Calculated properties

CsNbCl6 (caesium hexachloroniobate(V)) (R-3), temperature: 300, bands: hse06, carriers: holes, doping: 19; AMSET (r²SCAN's bands fitted to HSE06's, with spin-orbit coupling); fraction of hole scattering due to polar phonons in the pure crystal at 300 K 95 %; polar optical phonon scattering rate of holes in the pure crystal at 300 K 639.5 per ps; thermoelectric power from AMSET for 10¹⁹ holes/cm³ at 300 K 559 μV/K